Calculations on orthorhombic CPa$_3$ (space group Immm, no. 71) with rev-vdW-DF2 yield a volume of 20.9 Å³/atom. With r2SCAN, we obtain for monoclinic CaIrLa$_2$O$_6$ (space group P2$_1$/c, no. 14) an O 2p orbital occupancy per atom of 4.9 and a DOS-weighted average of E − E$_{VBM}$ over occupied O 2p states of -3.67 eV. With r2SCAN+rVV10, we obtain for trigonal Pt$_2$SnTe$_3$ (space group P-3m1, no. 164) a maximum ρλ over the transport axes of 30.7 ×10⁻¹⁶ Ω m². With r2SCAN, we obtain for triclinic P$_2$Pd$_4$Pt$_3$ (space group P-1, no. 2) a stiffness coefficient c$_{44}$ of 24.1 GPa, a stiffness coefficient c$_{55}$ of 43.7 GPa, a stiffness coefficient c$_{66}$ of 70.8 GPa, a stiffness coefficient c$_{14}$ of 5.0 GPa, a stiffness coefficient c$_{15}$ of -13.6 GPa and a stiffness coefficient c$_{16}$ of -3.6 GPa. With HSE06, we obtain for monoclinic Ge$_3$Mg$_2$O$_8$ (space group C2/m, no. 12) a volume of 10.3 Å³/atom. With r2SCAN, we obtain for monoclinic GeO$_6$Rb$_4$Si (space group Cm, no. 8) an energy above hull (E$_{hull}$) of 16 meV atom⁻¹, an E$_{coh}$ of 4.56 eV/atom and a density of 3.96 g/cm³. With r2SCAN, we obtain for cubic N$_4$Ta$_3$Ti(110) (space group Pm-3m, no. 221) (remark: perhaps lowered by a distortion) a γ$_{surf}$ of 1.83 J m⁻². With r2SCAN, we obtain for orthorhombic Ca$_3$GeS$_4$ (space group Pmm2, no. 25) (remark: signs depend on the cell's orientation) an ionic contribution to the Pockels coefficient r$_{51}$ of 136 pm/V, an ionic contribution to the Pockels coefficient r$_{33}$ of 5.90 pm/V, an ionic contribution to the Pockels coefficient r$_{13}$ of -0.41 pm/V, an ionic contribution to the Pockels coefficient r$_{42}$ of 3.12 pm/V and an ionic contribution to the Pockels coefficient r$_{23}$ of 0.03 pm/V. Calculations on cubic Ga$_2$NSc$_6$(111) (space group Fm-3m, no. 225) (5.0 Å film) with r2SCAN+rVV10 yield a γ$_{surf}$ of 1.53 J m⁻². With r2SCAN+rVV10, we obtain for tetragonal AuCl$_2$Cs$_4$I (space group I4/mmm, no. 139) a main component V$_{zz}$ of the EFG tensor at I of 1.89 ×10²¹ V/m², an iodine electric field gradient (EFG) asymmetry parameter of 0.00, an I quadrupolar coupling constant C$_Q$ (absolute value) of 31.5 MHz, a highest ν$_{NQR}$(I) of 9.44 MHz, a main component V$_{zz}$ of the EFG tensor at Cl of -0.026 ×10²¹ V/m² and a chlorine electric field gradient (EFG) asymmetry parameter of 0.00. Calculations on monoclinic CuIrTe$_4$ (space group P2/m, no. 10) with r2SCAN+rVV10 yield a total magnetic moment per atom of 0.00 μB per atom. With r2SCAN, we obtain for monoclinic BaF$_8$Hg$_2$ (space group C2, no. 5) a computed bandgap energy of 0.95 eV.